First-principles data

C₂₂H₃₆CdN₆O₁₀S₄ (space group P-1) | r²SCAN+rVV10 | Bader volume averaged over N sites 9.1 Å³ | Bader volume averaged over H sites 6.0 Å³ | Bader volume averaged over Cd sites 16.1 Å³ | Bader volume averaged over C sites 7.8 Å³ | Bader volume averaged over O sites 14.9 Å³ | Bader volume averaged over S sites 27.5 Å³